Calculated properties

Compound	Space group	Theory	Refractive index at 589 nm (across c)	Refractive index at 589 nm (along c)
YBi2O4I	P4/mmm	r²SCAN shifted to the HSE06 gap with spin–orbit coupling	2.83	2.58